Computed values

GGA-PBEsol gives Ga4HgP4S (R3m) a min. optical phonon freq. at Γ (imag. as negative) of 29.00 cm⁻¹.
r2SCAN+U predicts that Ba2Co2O6Sr (R-3m) (remark: has imaginary modes; without LO-TO splitting) has an ω_max(Γ) of 755 cm⁻¹.
r²SCAN predicts that CoPtSi4Y2 (Amm2) has a formation enthalpy of -0.90 eV atom⁻¹.
r²SCAN gives Mg_{Hf}-Lu_{Hf} in monoclinic HfO2 a pairing energy for (Lu_{Hf}-Mg_{Hf})^{3-} formed from Lu_{Hf}^{1-} + Mg_{Hf}^{2-} (positive if bound) of -0.31 eV.
r²SCAN predicts that InS4SnZn (Imma) has a minimum Zn–S interatomic distance of 2.35 Å, a minimum In–S interatomic distance of 2.63 Å and a minimum Sn–S interatomic distance of 2.68 Å.
r2SCAN+rVV10 shifted to the HSE06 gap predicts that CeRb2S6Y2 (C2/m) has a n(0) of 2.15, a high-frequency dielectric constant of 4.63, an index of refraction at 589 nm of 2.30, an optical anisotropy Δn in the long-wavelength limit of 0.185, a birefringence at a wavelength of 589 nm of 0.272 and a threshold energy for direct absorption of 1 per micrometer of 2.75 eV.
Boltzmann equation in r2SCAN+U+rVV10 predicts that F8GeV (Pmna) (temperature: 300) has a mean phonon linewidth normalized by frequency (Γ/ω) at T = 300 K in r2SCAN+U with dispersion corrections of 3.1 % and a coherence fraction κC/κL at 300 K (r2SCAN+U, BTE) of 9.99 %.
r2SCAN+rVV10 predicts that a tetragonal HgCdTe2(001) [zincblende (100)]/orthorhombic Na2PtO2(010) junction has a work of separation of 0.516 J/m^2, a minimum interfacial distance of 2.49 Å and an interfacial dipole energy of 0.670 eV.
r2SCAN + spin-orbit coupling predicts that Cu2O4Zn (I41/amd) (remark: The undoped crystal's own electrons and holes change the coefficient by 10 μV/K or more up to 10¹⁹ per cm³ at 600 K and up to 10²⁰ at 900 K, and the second set's often at heavier doping and lower temperature too. Those values, of which some even have their sign reversed, hang on the gap, and on giving electrons and holes the same relaxation time. r2SCAN usually makes a gap too narrow. HSE06 gives these bands a gap of 2.26 eV) has a σa/τ (undoped, 300 K) of 4.3e-05 ×10¹⁸ per Ω m s, a σa/τ (undoped, 600 K) of 0.071 ×10¹⁸ per Ω m s, a σa/τ (undoped, 900 K) of 1.0 ×10¹⁸ per Ω m s, an intrinsic c-axis conductivity normalised by the relaxation time τ at 300 K of 3.3e-05 ×10¹⁸ per Ω m s, an intrinsic c-axis conductivity normalised by the relaxation time τ at 600 K of 0.043 ×10¹⁸ per Ω m s and an intrinsic c-axis conductivity normalised by the relaxation time τ at 900 K of 0.52 ×10¹⁸ per Ω m s.
HSE gives ordered Mg0.6Cd0.4Se (R-3m) a calculated E_gap of 1.61 eV.
r2SCAN+D3(BJ) gives a 2D sheet of MoReS4 (Cm) (2 layers) a cleaving energy of 0.48 J/m^2.
r²SCAN gives IrNi2Sr2 (C2/c) a D(EF) of 0.51 per eV per atom.
r²SCAN predicts that F22O2SnZr6 (P63mc) has a bulk modulus B of 120 GPa.
r²SCAN predicts that Na14Cd2O9 (P-3) (at 300 K) has a size of cubic forces relative to harmonic forces in per cent for classical thermal motion of 24, a four-phonon scattering as a percentage of all scattering of heat-carrying phonons of 7 and a tunnelling contribution as a percentage of thermal conductivity of 23.
r²SCAN gives Mo3V4W4 (I4/mmm) an absorption cross section per particle volume (C_abs/V) for a small sphere immersed in water, 400 to 700 nm of 11 μm²/μm³ and an absorption cross section per particle volume (C_abs/V) for a small sphere immersed in water, 700 to 1350 nm of 3.9 μm²/μm³.
r2SCAN+rVV10 predicts that the Ir(001)–K-ended KMgF3(001) interface (remark: this method failed a lab check: a work of adhesion's change between two substrates) has a work of separation of 0.39 J/m^2, a W_adh (upper limit 2 × metal surface energy) of 0.39 J/m^2 and a contact angle θ of 153 degrees.